When MgCdSe2 [Pmn21] is calculated with r2SCAN+rVV10, the cell volume V (8 atoms) is 217.4 Å³ and the volume per atom is 27.17 Å³. When Be2GeP4Si [I-4] is calculated with MACE-MPA-0+D3(BJ) (machine-learned potential), the cell volume V (16 atoms) is 265.0 Å³. We ran r²SCAN on Y3Fe7Os2 [R-3m] and found that its cell volume V (hexagonal axes, Z = 3) is 585.4 Å³. We ran r²SCAN on LiCdBO3 [P-6] and found that its cell volume V is 194.8 Å³ and its number of atoms in the cell is 18.